DFT results

DFT (PBEsol) gives palmierite-type Ba3Nb2O8 (space group R-3m) an energy of formation of -2.96 eV per atom.
DFT (r2SCAN) gives Ag5Rh2F12 (space group C2/m) a hole mass (along b) of 4.5 m_e, a hole mass (at 6° from the normal to the bc plane) of 5.1 m_e and a hole mass (at 6° from c) of 37 m_e.
hybrid DFT (HSE06) predicts that the (111) surface of CrVO4-type indium orthophosphate (outermost layer half a layer of In, subsurface O, from the bulk band edges) has a surface electron affinity of 4.80 eV.
r2SCAN+U gives rhombohedral NiReF6 (space group R-3, #148) an energy above hull of 0.0 meV/atom, a density of 5.94 g/cm³ and a formation energy with spin-orbit coupling of -2.323 eV/atom.
r2SCAN+U gives SrCoF6 (space group R-3m) a largest atomic moment of 0.89 μB, a magnetisation of 0.00 T and a lead of parallel spins over the best other order of -1 meV per magnetic atom.
DFT (r2SCAN) gives In substituting for Cd (site 4 of 4) in Cd2ZnS2Te (space group P3m1) (25% In) a lattice constant a of 4.275 Å, a lattice constant c of 20.60 Å, a mean distance from the doped site to its 4 nearest neighbours of 2.618 Å and a change in volume per atom of 2.828 %.
DFT (r2SCAN) gives trigonal Pd25Ge9 (space group P-3, #147) a highest phonon frequency of 246 cm-1, a mean phonon frequency of 137 cm-1, a Debye temperature of the mean phonon frequency of 264 K, a widest phonon gap of 18 cm-1, a zero point energy of 25.5 meV/atom and an isochoric specific heat at 298 K of 0.245 J/(g K).
hybrid DFT (HSE06) gives tetragonal In2NAs (space group P-4m2, #115) ((001) in-plane biaxial strain of -2.4%, no out-of-plane cell relaxation) a computed band gap of 0.00 eV.